DFT results

Crystal & Symmetry & Method & Unit cell volume [Å³] & Number of formula units Z \\
\hline
Na3LiSr2O4 & Cm & SevenNet-0 (machine-learned potential) & 302.7 & 2 \\